{"formula": "C12H12F5NO4Ti", "sg": "P-1", "xc": "r2SCAN+rVV10", "quadrupole coupling size (Ti) [MHz]": 28.9, "highest NQR line (Ti) [MHz]": 5.94}
{"formula": "double perovskite Sr2SmSbO6", "xc": "DFT (r2SCAN)", "quadrupole coupling size (Sb) [MHz]": 13.5, "highest NQR line (Sb) [MHz]": 3.59}
{"formula": "Ta3NbS6", "sg": "P6_322", "xc": "DFT (r2SCAN)", "quadrupole coupling size (S) [MHz]": 3.53, "highest NQR line (S) [MHz]": 1.78}
{"formula": "Li4CoMnO6", "sg": "C2", "xc": "r2SCAN+U", "quadrupole coupling size (Mn) [MHz]": 11.6, "highest NQR line (Mn) [MHz]": 3.45}
{"formula": "C5H11ClN4O", "sg": "P2_1", "xc": "r2SCAN+rVV10", "quadrupole coupling size (Cl) [MHz]": 6.13, "highest NQR line (Cl) [MHz]": 3.20}
{"formula": "CuAlTeSe", "sg": "I2_12_12_1", "xc": "DFT (r2SCAN)", "quadrupole coupling size (Al) [MHz]": 0.598, "highest NQR line (Al) [MHz]": 0.161, "field gradient Vzz (Te) [×10²¹ V/m²]": 18.1, "field gradient's asymmetry (Te)": 0.94, "field gradient Vzz (Se) [×10²¹ V/m²]": -12.3, "field gradient's asymmetry (Se)": 0.53}
{"formula": "Rb2NiIO6", "sg": "C2/m", "xc": "DFT (r2SCAN)", "quadrupole coupling size (Ni) [MHz]": 26.2, "highest NQR line (Ni) [MHz]": 13.3, "field gradient Vzz (I) [×10²¹ V/m²]": -9.56, "field gradient's asymmetry (I)": 0.02, "quadrupole coupling size (I) [MHz]": 159, "highest NQR line (I) [MHz]": 47.7}
{"formula": "LaPtGeO", "sg": "P4/nmm", "xc": "DFT (r2SCAN)", "quadrupole coupling size (O) [MHz]": 0.175, "highest NQR line (O) [MHz]": 0.052}
{"formula": "ZrTi5Ga3", "sg": "P6_3/mcm", "xc": "DFT (r2SCAN)", "quadrupole coupling size (Ga) [MHz]": 12.6, "highest NQR line (Ga) [MHz]": 7.14}
{"formula": "Ca3GaO", "sg": "Pm-3m", "xc": "DFT (r2SCAN)", "quadrupole coupling size (Ga) [MHz]": 16.0, "highest NQR line (Ga) [MHz]": 7.99, "field gradient Vzz (O) [×10²¹ V/m²]": -0.79, "field gradient's asymmetry (O)": 0.00, "quadrupole coupling size (O) [MHz]": 0.492, "highest NQR line (O) [MHz]": 0.148}
{"formula": "Mg8InAl2", "sg": "Imm2", "xc": "DFT (r2SCAN)", "quadrupole coupling size (Al) [MHz]": 2.83, "highest NQR line (Al) [MHz]": 0.819}
{"formula": "C6H18F4O2P2Si", "sg": "P2_1/c", "xc": "r2SCAN+rVV10", "quadrupole coupling size (O) [MHz]": 7.03, "highest NQR line (O) [MHz]": 2.06}
{"formula": "Sr2NiPd2", "sg": "Immm", "xc": "DFT (r2SCAN)", "quadrupole coupling size (Ni) [MHz]": 4.47, "highest NQR line (Ni) [MHz]": 2.31, "field gradient Vzz (Pd) [×10²¹ V/m²]": -9.72, "field gradient's asymmetry (Pd)": 1, "quadrupole coupling size (Pd) [MHz]": 155, "highest NQR line (Pd) [MHz]": 41.1}
{"formula": "SrCaGa2Si2", "sg": "P6_3/mmc", "xc": "DFT (r2SCAN)", "quadrupole coupling size (Ca) [MHz]": 0.727, "highest NQR line (Ca) [MHz]": 0.156, "field gradient Vzz (Ga) [×10²¹ V/m²]": 1.49, "field gradient's asymmetry (Ga)": 0.00, "quadrupole coupling size (Ga) [MHz]": 6.16, "highest NQR line (Ga) [MHz]": 3.08}
{"formula": "KScSn2Cl8", "sg": "P-1", "xc": "r2SCAN+rVV10", "quadrupole coupling size (Sc) [MHz]": 12.3, "highest NQR line (Sc) [MHz]": 2.51, "field gradient Vzz (Sn) [×10²¹ V/m²]": -14.3, "field gradient's asymmetry (Sn)": 0.33}
{"formula": "Ca2MgPt3Zn4", "sg": "P-4m2", "xc": "DFT (r2SCAN)", "quadrupole coupling size (Mg) [MHz]": 5.58, "highest NQR line (Mg) [MHz]": 1.67}
{"formula": "CaZn2Ge2", "sg": "C2/m", "xc": "DFT (r2SCAN)", "quadrupole coupling size (Zn) [MHz]": 4.85, "highest NQR line (Zn) [MHz]": 1.42, "field gradient Vzz (Ge) [×10²¹ V/m²]": 7.27, "field gradient's asymmetry (Ge)": 0.26, "quadrupole coupling size (Ge) [MHz]": 34.4, "highest NQR line (Ge) [MHz]": 5.71}
{"formula": "SrLaPt2", "sg": "P2_1/m", "xc": "DFT (r2SCAN)", "quadrupole coupling size (La) [MHz]": 5.85, "highest NQR line (La) [MHz]": 1.21}
{"formula": "La14ScMg", "sg": "P4/mmm", "xc": "DFT (r2SCAN)", "quadrupole coupling size (Mg) [MHz]": 0.243, "highest NQR line (Mg) [MHz]": 0.073}
{"formula": "BaSrGa4O8", "sg": "P-31m", "xc": "DFT (r2SCAN)", "quadrupole coupling size (Sr) [MHz]": 58.9, "highest NQR line (Sr) [MHz]": 9.81, "field gradient Vzz (Ga) [×10²¹ V/m²]": 1.49, "field gradient's asymmetry (Ga)": 0.00, "quadrupole coupling size (Ga) [MHz]": 6.16, "highest NQR line (Ga) [MHz]": 3.08}
{"formula": "BaCaBe2(BO3)2F2", "sg": "P-3c1", "xc": "DFT (r2SCAN)", "quadrupole coupling size (O) [MHz]": 3.88, "highest NQR line (O) [MHz]": 1.06, "field gradient Vzz (F) [×10²¹ V/m²]": 4.66, "field gradient's asymmetry (F)": 0.00}
{"formula": "BaZn(CN2)2", "sg": "Pbca", "xc": "DFT (r2SCAN)", "quadrupole coupling size (Zn) [MHz]": 2.86, "highest NQR line (Zn) [MHz]": 0.762}
{"formula": "LaEu2SnN", "sg": "P4/mmm", "xc": "r2SCAN+rVV10", "quadrupole coupling size (N) [MHz]": 0.614, "highest NQR line (N) [MHz]": 0.461}
{"formula": "TiV2Si6", "sg": "C222", "xc": "DFT (r2SCAN)", "quadrupole coupling size (V) [MHz]": 2.20, "highest NQR line (V) [MHz]": 0.425}
{"formula": "SrLaPt8B2", "sg": "P6/mmm", "xc": "DFT (r2SCAN)", "quadrupole coupling size (La) [MHz]": 85.7, "highest NQR line (La) [MHz]": 18.4, "field gradient's asymmetry (B)": 0.00}
{"formula": "Na3GdMn3O3(AsO4)3", "sg": "P63/m", "xc": "r2SCAN+U", "quadrupole coupling size (Gd) [MHz]": 296, "highest NQR line (Gd) [MHz]": 148, "field gradient Vzz (Mn) [×10²¹ V/m²]": 2.32, "field gradient's asymmetry (Mn)": 0.92, "quadrupole coupling size (Mn) [MHz]": 18.5, "highest NQR line (Mn) [MHz]": 4.95}
{"formula": "InNbS2", "sg": "P-6m2", "xc": "DFT (r2SCAN)", "quadrupole coupling size (Nb) [MHz]": 37.8, "highest NQR line (Nb) [MHz]": 6.31, "field gradient Vzz (S) [×10²¹ V/m²]": 1.32, "field gradient's asymmetry (S)": 0.00, "quadrupole coupling size (S) [MHz]": 2.22, "highest NQR line (S) [MHz]": 1.11}
{"formula": "Sc4Ru2CuIn", "sg": "R-3m", "xc": "DFT (r2SCAN)", "quadrupole coupling size (In) [MHz]": 22.2, "highest NQR line (In) [MHz]": 3.69}
{"formula": "CoMnIO6", "sg": "P-31c", "xc": "r2SCAN+U", "quadrupole coupling size (Mn) [MHz]": 12.2, "highest NQR line (Mn) [MHz]": 3.67, "field gradient Vzz (I) [×10²¹ V/m²]": 4.39, "field gradient's asymmetry (I)": 0.00, "quadrupole coupling size (I) [MHz]": 73.1, "highest NQR line (I) [MHz]": 21.9}
{"formula": "C24H10N2Na2O18Zn4", "sg": "C2/m", "xc": "r2SCAN+rVV10", "quadrupole coupling size (Zn) [MHz]": 10.2, "highest NQR line (Zn) [MHz]": 3.06, "field gradient Vzz (N) [×10²¹ V/m²]": -9.49, "field gradient's asymmetry (N)": 0.43, "quadrupole coupling size (N) [MHz]": 4.69, "highest NQR line (N) [MHz]": 4.03}
{"formula": "YPaN2Te", "sg": "I4mm", "xc": "DFT (r2SCAN)", "quadrupole coupling size (N) [MHz]": 0.635, "highest NQR line (N) [MHz]": 0.595, "field gradient Vzz (Te) [×10²¹ V/m²]": -1.04, "field gradient's asymmetry (Te)": 0.00}
{"formula": "ScPdSn2", "sg": "P4/mmm", "xc": "DFT (r2SCAN)", "quadrupole coupling size (Pd) [MHz]": 9.75, "highest NQR line (Pd) [MHz]": 2.93, "field gradient Vzz (Sn) [×10²¹ V/m²]": 16.3, "field gradient's asymmetry (Sn)": 0.58}